First-principles data

Within LDA, orthorhombic Y4AsTe3 (Cmmm) is found to have a cell volume V (16 atoms) of 422.4 Å³.
Within rev-vdW-DF2, trigonal InGa3Tl4Se8 (P3m1) is found to have a unit cell volume of 457.2 Å³ and a number of formula units Z of 1.
Pb13Si3 (P3m1) was studied in PBEsol, where its cell volume V (Z = 1) equals 579.6 Å³.
Within PBEsol, rhombohedral AuIn2Bi (R3m) is found to have a volume of the unit cell (hexagonal axes, 12 atoms) of 312.0 Å³.
monoclinic GaAl2In2Sb5 (Cm) was studied in PET-OMAD-S (machine-learned potential), where its cell volume V (20 atoms) equals 620.8 Å³ and its volume per atom equals 31.04 Å³.
Within PET-OMat-S (machine-learned potential), orthorhombic Ca2PdPtGa4Sn2 (Amm2) is found to have a unit cell volume (20 atoms) of 438.9 Å³.
Within PET-OMat-S (machine-learned potential), monoclinic Ag2As2S3Te3 (Cm) is found to have a unit cell volume of 607.1 Å³ and a number of atoms in the cell of 20.
Within r²SCAN, orthorhombic Y6IrIn2 (Amm2) is found to have a cell volume of 505.3 Å³ and a number of formula units Z of 2.
Within CHGNet 0.3.0 (machine-learned potential), CoS2 (Pa-3) is found to have a cell volume V of 165.7 Å³ and a number of atoms in the cell of 12.
La12Cu5In (Immm) was studied in r²SCAN, where its cell volume (Z = 2) equals 1081 Å³.
Within r²SCAN, tetragonal SrCaCuScO3S (P4/nmm) is found to have a conventional cell volume (Z = 2) of 238.4 Å³ and a volume per atom of 14.90 Å³.
Within PBEsol, tetragonal TiNbAs (P4/nmm) is found to have a conventional cell volume (Z = 2) of 98.31 Å³ and a volume per atom of 16.38 Å³.
Within r²SCAN, tetragonal EuAg2GaGe (I4mm) is found to have a volume of the unit cell (10 atoms) of 207.9 Å³ and a volume per atom of 20.79 Å³.
Within PET-OMAD-S (machine-learned potential), cubic HfRuRhIn (P-43m) is found to have a conventional cell volume of 259.9 Å³, a number of formula units Z of 4 and a volume per atom of 16.24 Å³.
orthorhombic Hg3S2Se (Imm2) was studied in Stillinger-Weber (force field), where its volume of the conventional unit cell (Z = 2) equals 313.0 Å³.
Within PBEsol, cubic MgNiFe4O8 (F-43m) is found to have a cell volume V (56 atoms) of 523.4 Å³.
Within PBEsol, rock-salt yttrium arsenide (Fm-3m) is found to have a unit cell volume of 190.1 Å³ and a number of formula units Z of 4.
orthorhombic LiBa4Ag3 (Pmm2) was studied in r2SCAN+rVV10, where its unit cell volume equals 294.7 Å³, its number of atoms in the cell equals 8 and its volume per atom equals 36.84 Å³.
AgAl2S4 (P-42m) was studied in r2SCAN+D4, where its conventional cell volume (Z = 1) equals 151.6 Å³.
Within PET-OMAD-S (machine-learned potential), hexagonal CuAgBi (P63mc) (remark: doubtful: it relaxed to a cell whose proportions differ from the given one's by over 8%) is found to have a conventional cell volume of 121.6 Å³ and a number of atoms in the cell of 6.
Mg4SnSiO8 (F-43m) was studied in PBE, where its unit cell volume equals 611.4 Å³ and its number of atoms in the cell equals 56.
orthorhombic Mg3Zn5O8 (Imm2) was studied in rigid-ion Morse (force field), where its unit cell volume equals 394.2 Å³ and its number of atoms in the cell equals 32.
tetragonal CoHgPb4 (I422) was studied in PBEsol, where its volume of the unit cell equals 292.5 Å³, its number of formula units Z equals 2 and its volume per atom equals 24.38 Å³.
Within MACE-MPA-0 (machine-learned potential), tetragonal strontium lanthanum aluminate (I4mm) is found to have a unit cell volume (14 atoms) of 180.4 Å³.
Within r²SCAN, tetragonal Sc2HfAs2 (P4/mbm) is found to have a cell volume V (10 atoms) of 193.5 Å³.
Within r2SCAN+rVV10, orthorhombic TlScHfS4 (Cmc21) is found to have a volume of the unit cell of 618.0 Å³, a number of atoms in the cell of 28 and a volume per atom of 22.07 Å³.
cubic Ta4SiC3 (Pm-3m) was studied in PET-OMat-S (machine-learned potential), where its volume of the conventional unit cell equals 101.4 Å³ and its number of atoms in the cell equals 8.
Within r²SCAN, rhombohedral Ba3Sc2O6 (R-3c) is found to have a unit cell volume (hexagonal axes, 66 atoms) of 1063 Å³.
Within r²SCAN, monoclinic SnGe2SiO8 (P2/m) is found to have a cell volume (12 atoms) of 115.4 Å³ and a volume per atom of 9.613 Å³.
monoclinic TiSn3S4TeSe3 (Cm) was studied in PET-OMAD-S (machine-learned potential), where its cell volume equals 585.6 Å³, its number of formula units Z equals 2 and its volume per atom equals 24.40 Å³.
orthorhombic LiAlZrO4 (Imma) was studied in r²SCAN, where its unit cell volume equals 309.7 Å³ and its number of formula units Z equals 4.
Within PBEsol, monoclinic K3La3S3Te2Se (Cm) is found to have a unit cell volume of 759.7 Å³ and a number of formula units Z of 2.